Computed values

Compound  Space group  Case  Theory  Result
Fe5Pt2  C2/m  double counting: fixed, bands: r2scan, kelvin: 600  r2SCAN+DMFT at 600 K with a fixed double counting, paramagnetic  band gap of the paramagnetic state from DMFT 0.0 eV; largest screened local moment along one axis from paramagnetic DMFT 2.38 μ_B; maximum DMFT instantaneous local moment √⟨m_z²⟩ 2.67 μ_B
orthorhombic CdSn3O4  No. 38  (001) in-plane biaxial strain of +1%  PBEsol+D3(BJ)  electronic density of states near the Fermi level (within about 0.2 eV) 0.063 states/eV per atom
cubic Rb2NaInF6  No. 225  -  DFT (r2SCAN)  average QTAIM charge of Rb 0.91 e; average QTAIM charge of Na 0.90 e; average QTAIM charge of In 2.16 e; average QTAIM charge of F -0.81 e
cubic NaBa4Re3O12  No. 229  -  r2SCAN shifted to the HSE06 gap  zero-frequency electronic refractive index 3.33; ε_inf 11.1; refractive index at a wavelength of 589 nm 2.81; photon energy hν at the 1 per micron onset of direct absorption 1.60 eV; calculated E_onset − Eg 0.03 eV; photon energy hν at the 10 per micron onset of direct absorption 1.63 eV